Calculated properties

Calculations on BeMgO2 (I-42d) with MACE-MPA-0 (machine-learned potential) yield an atomic volume of 9 A^3/atom. With DFT (r2SCAN), we obtain for monoclinic ZnCd5O6 (C2/m) an atomic volume of 12 A^3/atom.